r2SCAN+D3(BJ) predicts that GaHgSSe (space group P6₃mc, No. 186) has a volume of the unit cell of 189.1 Å³ and a number of atoms in the cell of 8.
MACE-MPA-0 (machine-learned potential) predicts that AlCe₃N (space group Pm3̄m, No. 221) has a volume of the unit cell (Z = 1) of 114.9 Å³.
HSE06+D3 predicts that SrSeS (space group Ima2, No. 46) has a volume of the unit cell of 293.5 Å³, a number of formula units Z of 4 and a volume per atom of 24.46 Å³.
PBE+D3(BJ) gives PtSSe (space group C2/m) a volume of the unit cell of 225.7 Å³ and a number of formula units Z of 4.
DFT (LDA) gives AlIn₂Sb₃ (space group C222₁, No. 20) a volume of the unit cell of 766.2 Å³ and a number of atoms in the cell of 24.
SevenNet-0 (machine-learned potential) gives CaPd2Sn (space group P63/mmc) a volume of the unit cell of 168.4 Å³ and a number of formula units Z of 2.
hybrid DFT (HSE06) gives Ag₂BaGeS₃Se (space group P2₁, No. 4) a volume of the unit cell of 397.8 Å³, a number of atoms in the cell of 16 and a volume per atom of 24.86 Å³.
DFT (r2SCAN) predicts that Tl₂Pd₃Sr (space group P6/mmm, No. 191) has a volume of the unit cell (Z = 1) of 131.5 Å³.
DFT-PBE gives Ag₂As₂S₃Te₃ (space group Cm, No. 8) a volume of the unit cell of 613.9 Å³ and a number of formula units Z of 2.
SevenNet-0 (machine-learned potential) gives ZrHf₃Y₄Sb₄ (space group C2/m, No. 12) a volume of the unit cell of 605.6 Å³, a number of formula units Z of 2 and a volume per atom of 25.23 Å³.
DFT (r2SCAN) predicts that InGdBa₂Se₅ (space group Cmc2₁, No. 36) has a volume of the unit cell (Z = 4) of 1102 Å³ and a volume per atom of 30.62 Å³.
PET-MAD-S 1.6+D3(BJ) (machine-learned potential) gives W₄SSe₇ (space group Cm, No. 8) a volume of the unit cell of 491.4 Å³ and a number of formula units Z of 2.
SevenNet-l3i5+D3(BJ) (machine-learned potential) gives Hf3GeO8 (space group I-42m) a volume of the unit cell of 259.6 Å³ and a number of atoms in the cell of 24.
r2SCAN+rVV10 gives GeMoSe₅ (space group R3m, No. 160) a volume of the unit cell (hexagonal axes) of 457.2 Å³ and a number of formula units Z of 3.
r2SCAN+rVV10 predicts that C₉H₃Cl₂NO₂S (space group C2/c, No. 15) has a volume of the unit cell of 1827 Å³ and a number of atoms in the cell of 144.
MACE-MPA-0 (machine-learned potential) gives Cd2SSe (space group P-4m2) a volume of the unit cell (4 atoms) of 112.8 Å³.
DFT (r2SCAN) predicts that CuPd₆Fe₂ (space group Fmmm, No. 69) has a volume of the unit cell of 508.0 Å³, a number of atoms in the cell of 36 and a volume per atom of 14.11 Å³.
DFT (r2SCAN) gives hcp elemental silver (space group P6₃/mmc, No. 194) a volume of the unit cell of 34.69 Å³ and a number of atoms in the cell of 2.
rVV10 gives C₂₂H₁₆N₂ (space group P2₁/c, No. 14) a volume of the unit cell of 786.4 Å³ and a number of formula units Z of 2.
DFT (r2SCAN) predicts that ZnY₄N₃ (space group P6₃/mmc, No. 194) has a volume of the unit cell of 274.7 Å³ and a number of formula units Z of 2.
PET-OMat-S (machine-learned potential) predicts that Cu₃Rh (space group R3̄m, No. 166) has a volume of the unit cell (hexagonal axes, 12 atoms) of 150.8 Å³.
DFT-PBEsol gives VTiN (space group P3m1, No. 156) a volume of the unit cell of 33.25 Å³ and a number of formula units Z of 1.
rSCAN predicts that ordered KIn₀.₅Ga₀.₅H₂ (space group Amm2, No. 38) has a volume of the unit cell of 316.7 Å³, a number of atoms in the cell of 16 and a volume per atom of 19.79 Å³.
r2SCAN+U gives Cr₃Zn₂O₈ (space group P1̄, No. 2) a volume of the unit cell of 137.4 Å³, a number of formula units Z of 1 and a volume per atom of 10.57 Å³.